Q: What does r²SCAN give for SmRhSi3 [I4mm]?
A: The bulk modulus is 129 GPa.

Q: What does PET-MAD-S 1.6 (machine-learned potential) give for Cu2ZnGeSe4 [#39]?
A: The bulk modulus is 62 GPa.

Q: What does r²SCAN give for KZr4Ni2P3Te2 [R-3m]?
A: The bulk modulus is 95 GPa.

Task: estimate the r²SCAN result for MgCo4P12O36 [#1].
Answer: bulk modulus 83 GPa

Q: What does r²SCAN give for Hf3AlO [#63]?
A: The bulk modulus is 159 GPa.

Q: What does r²SCAN+rVV10 give for LaGaSe2 [Pmc21]?
A: The bulk modulus is 65 GPa.

Q: What does r²SCAN+rVV10 give for ZrTi2Te4 [#12]?
A: The bulk modulus is 56 GPa.

Q: What does r²SCAN+rVV10 give for La3CBi [#221]?
A: The bulk modulus is 67 GPa.

Task: estimate the r²SCAN+rVV10 result for Ba2AgGa [R3m].
Answer: bulk modulus 14 GPa

Q: What does r²SCAN+rVV10 give for La3BiO4Br4 [Pmm2]?
A: The bulk modulus is 52 GPa.

Q: What does r²SCAN give for CaIr2ZnSi [#129]?
A: The bulk modulus is 151 GPa.

Q: What does r²SCAN+rVV10 give for Nb2SiTe4 [#2]?
A: The bulk modulus is 41 GPa.

Task: estimate the r²SCAN result for CaFe6As4 [#187].
Answer: bulk modulus 82 GPa

Task: estimate the r²SCAN result for HfTaMo4 [#65].
Answer: bulk modulus 223 GPa

Task: estimate the r²SCAN result for InAl2N3 [#36].
Answer: bulk modulus 187 GPa

Q: What does r²SCAN give for Ba3GaN3 [#176]?
A: The bulk modulus is 45 GPa.

Task: estimate the r²SCAN result for NaCu3Hf2O6 [C2/m].
Answer: bulk modulus 114 GPa

Q: What does r²SCAN give for RhPdBi2 [#164]?
A: The bulk modulus is 110 GPa.

Q: What does r²SCAN give for SrMg9Al3 [#12]?
A: The bulk modulus is 44 GPa.

Task: estimate the r²SCAN result for BaMg5Au2 [Immm].
Answer: bulk modulus 43 GPa

Task: estimate the PBE+D3 result for wurtzite CuH.
Answer: bulk modulus 126 GPa
In the lab, it shows a bulk modulus of 72.5 GPa (298 K, DAC XRD compression).

Q: What does r²SCAN give for Y3Pd4Zn4 [#71]?
A: The bulk modulus is 102 GPa.

Q: What does r²SCAN+D4 give for Bi2Ge3Te6 [#166]?
A: The bulk modulus is 34 GPa.

Task: estimate the r²SCAN result for Ti2MnRh3 [#65].
Answer: bulk modulus 196 GPa

Task: estimate the r²SCAN result for La2NiRuB2N2 [#115].
Answer: bulk modulus 173 GPa

Task: estimate the MACE-MPA-0 (machine-learned potential) result for Sr2TiPbO6 [#225].
Answer: bulk modulus 139 GPa

Q: What does PET-OMAD-S (machine-learned potential) give for CdInBiTe [#160]?
A: The bulk modulus is 34 GPa.

Task: estimate the r²SCAN result for TiCu2 [#63].
Answer: bulk modulus 151 GPa

Q: What does r²SCAN give for Hf2IrAl3 [R-3m]?
A: The bulk modulus is 164 GPa.

Task: estimate the PET-MAD-S 1.6 (machine-learned potential) result for In5GaAlAsSb6 [#8].
Answer: bulk modulus 46 GPa

Task: estimate the r²SCAN result for SrAg2GaSn [#107].
Answer: bulk modulus 60 GPa

Task: estimate the r²SCAN+rVV10 result for Zr2Hg3In3 [#99].
Answer: bulk modulus 97 GPa